formula; symmetry; case; theory; remark; result
Cu2MoO12Sr4W; P4/m; at 300 K; DFT (r2SCAN); -; "phonon frequency at 50% of cumulative κ_lat (grain size 100 nm) 74 cm-1; phonon frequency at 90% of cumulative κ_lat (grain size 100 nm) 338 cm-1"
PtSnTe (platinum tin telluride); Pca21; -; DFT (r2SCAN); -; "energy above the convex hull 0.0 meV/atom; crystal binding energy relative to isolated atoms 4.30 eV per atom; density ρ 10.45 g/cc; formation energy per atom including spin-orbit coupling -0.542 eV per atom"
MgZn2S3 (magnesium zinc sulfide); Cmc21; electrons; HSE06 + SOC; -; "(PF/τ)_max (300 K) 1.9 ×10¹⁰ W/(m K² s); (PF/τ)_max (600 K) 5.4 ×10¹⁰ W/(m K² s); (PF/τ)_max (900 K) 9.6 ×10¹⁰ W/(m K² s)"
CsO; Cmce; +2.25% uniaxial strain along [010], other dimensions held; DFT (PBEsol); -; calculated E_gap 1.8 eV
Sc2Zr3Fe2; C2/m; at 600 K; DFT (r2SCAN); -; "50% quantile of the κ_L-weighted phonon frequency distribution 71 cm-1; 90% quantile of the κ_L-weighted phonon frequency distribution 158 cm-1"
Na4Al3Si3O12Cl; P-43n; -; DFT (r2SCAN); -; "peak electromechanical coupling k² of the shear thickness mode 3.8 %; largest effective e_31 of a substrate-clamped film 0.24 C/m2; (e_31,f²/ε)_max 1.4 GPa"
CaMgAu; I4/mmm; -; DFT (r2SCAN); -; "unscreened free-carrier plasma energy ħω_p 4.82 eV; minimum unscreened ħω_p over polarizations 2.85 eV; lowest plasmon excitation energy 4.21 eV; width of the transparency window above the plasmon 0.00 eV; −ε′/ε″ (633 nm) 1.2; opaque-surface solar absorptance α_sol 24 %"
intermetallic Y2PdCuGa4; Amm2; -; DFT (r2SCAN); -; "width of the hyperbolic region 0.00 eV; average interband ε₂ between 800 and 2500 nm 33"
Nb3Te4 (10-10) [P63/m] grown on MgSiN2 (010) [Pna21]; -; -; r2SCAN+rVV10; -; "shortest nearest-neighbor distance across the interface 2.05 Å; interface dipole (ID) -0.17 eV"
CrPa2O7 (chromium protactinium oxide); R-3m; -; DFT (r2SCAN); -; "NN Cr–O separation 1.93 Å; NN Pa–O separation 2.09 Å"
AlTe (aluminium monotelluride); P63/mmc; -; r2SCAN+rVV10; -; compression modulus 25 GPa
corundum (aluminum(III) oxide); -; interstitial magnesium atom, in the growth that favours it most; r2SCAN with HSE06 band edges; further charges may be stable; defect formation energy of the +2 charge state for E_F at the valence band edge -5.15 eV
Ba2HfS2Se2; I4/mmm; -; DFT (r2SCAN); doubtful; effective mass of electrons 0.28 m_0
β-trisilicon tetranitride; P63/m; silicon-site carbon neighboring a vacant nitrogen site; hybrid DFT (HSE06); C_Si–v_N can rearrange into a lower defect; "association energy for C_Si^{×} + Va_N^{•••} ⇌ (C_Si–Va_N)^{•••} (isolated defects minus complex) 3.21 eV; association energy for C_Si^{×} + Va_N^{•} ⇌ (C_Si–Va_N)^{•} (isolated defects minus complex) 2.73 eV; association energy for C_Si^{×} + Va_N^{×} ⇌ (C_Si–Va_N)^{×} (isolated defects minus complex) 2.47 eV; association energy for C_Si^{×} + Va_N′ ⇌ (C_Si–Va_N)′ (isolated defects minus complex) 1.82 eV; association energy for C_Si′ + Va_N′ ⇌ (C_Si–Va_N)′′ (isolated defects minus complex) 2.21 eV"
intermetallic Co2Ga; I4/mmm; -; r2SCAN + SOC; -; cobalt orbital moment m_orb for S ∥ a 0.060 Bohr magnetons
Al2SiO4F2; Pnma; at 300 K; DFT (r2SCAN); -; "intragrain lattice thermal conductivity along a for a grain size of 100 nm 13 W/(m·K); lattice contribution to the thermal conductivity along b within one grain of size 100 nm 12 W/(m·K); lattice contribution to the thermal conductivity along c within one grain of size 100 nm 14 W/(m·K)"
Y2RhB10; Pbam; -; DFT (r2SCAN); -; "interband contribution to ε_2 at 0.5 eV 17; interband contribution to ε_2 at 0.75 eV 13; interband contribution to ε_2 at 1 eV 12; interband contribution to ε_2 at 1.25 eV 9.7; interband contribution to ε_2 at 1.5 eV 11; interband contribution to ε_2 at 2 eV 12"
Sr2EuFeO5 (strontium europium iron oxide); Fmmm; -; hybrid DFT (HSE06); -; "largest sphere-integrated Eu moment magnitude 5.91 Bohr magnetons; largest sphere-integrated Fe moment magnitude 3.69 Bohr magnetons; largest sphere-integrated O moment magnitude 0.20 Bohr magnetons"
vacancy-ordered double perovskite potassium hexachlorotitanate(IV); Fm-3m; -; r2SCAN+U+rVV10; -; compression modulus 21 GPa
Na2SrThTe4 (sodium strontium thorium telluride); P2/m; tellurium-site antimony (next to 3 Na, 1 Sr and 2 Th), 1 in 16; r2SCAN+D3(BJ)-ATM; -; "cell spin magnetic moment 1 Bohr magnetons; maximum site-projected spin moment 0.460 Bohr magnetons"
Ca2PuO4 (calcium plutonium oxide); Pbam; -; r2SCAN shifted to the HSE06 gap; -; "E_onset (direct absorption, α = 1/μm) 3.60 eV; calculated absorption onset relative to the band gap 0.08 eV; E_onset (direct absorption, α = 10/μm) 5.04 eV; direct optical absorption coefficient α at λ = 589 nm 0.00 per μm; ideal solar cell efficiency for a 0.5 μm thick absorber with direct absorption only 0.8 %"
Ba3Ir4Ge16 (barium iridium germanide); I4/mmm; -; DFT (r2SCAN); -; compression modulus 93 GPa
Ba3O9Te2; P63/mmc; -; DFT (r2SCAN); -; "band gap pressure coefficient 40.3 meV/GPa; calculated ∂E_g/∂(ln V) -3.03 eV; calculated derivative of the smallest direct gap with respect to ln V -3.03 eV; bulk modulus 75.0 GPa"
C3H9Cl4SSb; C2/c; -; r2SCAN+rVV10; -; "NN C–H separation 1.09 Å; NN C–S separation 1.78 Å; NN Sb–Cl separation 2.41 Å; NN H–Cl separation 2.86 Å"
SrBiCuSe3; P21/m; -; r2SCAN+rVV10; -; "ratio of bulk modulus to shear modulus 1.93; speed of sound (longitudinal) 3.60 km/s; speed of sound (transverse waves) 2.00 km/s; average sound velocity 2.22 km/s; Debye temperature 223 K; theoretical minimum κ_L 0.48 W/(m·K)"
Ba4BiOSb; I4mm; -; r2SCAN and r2SCAN+rVV10; -; static k value 22
CdGa4Sb4Se; R3m; (01-120) surface, ending in Se over CdGa4Sb4, from the bulk band edges; hybrid DFT (HSE06); -; surface electron affinity (EA) 4.0 eV
Cs2LiNbSe4 (cesium lithium niobium selenide); Fddd; -; r2SCAN+rVV10; -; volume 35 A^3/atom
ZrPd8In2; C2/m; -; DFT (r2SCAN); -; "CIELAB lightness L* 79; colour parameter a* 1; b* (CIELAB color) -1; colour coordinate C* (CIELAB) 2"
K4Ru(NO2)6 (potassium hexanitroruthenate(II)); R-3; (0001)-oriented surface, K termination above 3 O, from the bulk band edges; hybrid DFT (HSE06); -; surface electron affinity (EA) 1.1 eV
β-NaFeO2-type zinc germanium dinitride(320); -; -; DFT (r2SCAN); may be polar; specific surface energy 2.0 J m-2
Zr2Ru5InB2 (zirconium ruthenium indium boride); P4/mbm; -; DFT (r2SCAN); -; "Zr 4d PDOS per atom integrated over occupied states 2.8; occupied Zr 4d band center relative to the Fermi level -2.49 eV; Ru 4d PDOS per atom integrated over occupied states 7.3; occupied Ru 4d band center relative to the Fermi level -2.40 eV; In 5s PDOS per atom integrated over occupied states 1.0; occupied In 5s band center relative to the Fermi level -6.46 eV"